Crystal  Space group  System  Theory  Result
Cl4W  P-1  -  r2SCAN+U+rVV10 and HSE06  electronic dielectric constant 3.90; ε_ion 2.33; optical index n 1.98; Δn 0.382; below-bandgap Fresnel reflectance 0.108; electronic dipole polarizability 14.5 Å³ per formula unit
MgZr3O  Cmcm  -  r²SCAN  compression modulus 109 GPa
Pd on In2AsP(110)  -  -  r²SCAN  γ_int -2.01 J m-2
CoO5RuSr  P21/c  -  r2SCAN+U  compression modulus 116 GPa
CaCoO6Si2 pyroxene  -  temperature: 300 K  r2SCAN+U  cubic anharmonic force as a percentage of the harmonic force at classical thermal displacements 14; percentage contribution of four-phonon processes to the scattering of heat-carrying phonons 7; off-diagonal contribution to lattice thermal conductivity in percent 8
Mn2VO5  C2/c  -  PBE+U  V/N 11 A^3/atom
GaHg2NaS4  I-42m  (001) biaxial strain, ε = +1.5%  MACE-MPA-0+D3(BJ) (machine-learned potential)  elastic strain energy 0.912 meV/atom; half-trace of the in-plane stress tensor (compression negative) 0.409 GPa
F6SnZn  R-3  F vacancy  r2SCAN with HSE06 band edges  ZPL position for hole capture by a center of charge 0 4.61 eV; reorganisation energy λ for hole capture by a centre of charge 0 2.08 eV; avg. phonon energy (h⁺ capture at q = 0) 40 meV; lower-bound Huang-Rhys factor for capture of a hole by the defect with charge 0 51.7; classical activation energy for non-radiative capture of a hole by the defect with charge 0 0.77 eV; vertical emission energy for radiative hole capture by the 0 state 2.53 eV